First-principles data

Ga2Al3As5 (space group C2); DFT-PBEsol; volume per atom: 22.8 A^3/atom
As3 Ba1 Be1 Pa1 (space group P2₁/m, No. 11); r2SCAN+rVV10; hull distance: 34 meV atom⁻¹; cohesive energy Ec: 4.71 eV per atom; ρ_calc: 6.22 g/cc; heat of formation with spin-orbit effects included: -1.029 eV per atom
PrAlH6 (space group R-3m); hybrid DFT (HSE06) (remark: 4f levels left out); computed energy band gap: 2.98 eV
Ru1 Si2 Ta1 Y2 (space group P-4m2, No. 115); DFT (r2SCAN); maximum ρλ over the transport axes: 50.4 ×10⁻¹⁶ Ω m²